crystal; space group; method; result
CoV2; No. 140; MS1; "unit cell volume 148.7 Å³; number of formula units Z 4; volume per atom 12.39 Å³"
KCuO2; Cmcm; r2SCAN+D3(BJ)-ATM; unit cell volume (Z = 4) 269.8 Å³
Al4P3As; R3m; DFT (r2SCAN); "unit cell volume (hexagonal axes) 505.3 Å³; number of formula units Z 3"
ZnBiAsSe; R3m; LAK; "unit cell volume (hexagonal axes) 373.0 Å³; number of formula units Z 3; volume per atom 31.09 Å³"
K8(O2)(PO4)2; C2/m; DFT (r2SCAN); "unit-cell volume 698.8 Å³; number of atoms in the cell 40"
IrCuI6; No. 12; rev-vdW-DF2; "unit cell volume 512.3 Å³; number of formula units Z 2"
Al2NP; No. 8; hybrid DFT (HSE06); volume of the conventional unit cell (Z = 4) 234.4 Å³
CuPt9Hf2; No. 123; DFT (r2SCAN); conventional cell volume (12 atoms) 186.5 Å³